Simulation summary

Crystal	Space group	Method	Result
ZnPd5	P4/mmm	r²SCAN	unit cell volume 88.01 Å³; number of formula units Z 1; volume per atom 14.67 Å³
ThSb	Pm-3m	r²SCAN	unit cell volume 58.20 Å³; number of formula units Z 1; volume per atom 29.10 Å³
NiBa2O4	I4/mmm	r²SCAN	volume of the unit cell (14 atoms) 203.7 Å³
KPb2Mg2V3O12	I41/acd	r²SCAN+U	volume of the unit cell (Z = 8) 2125 Å³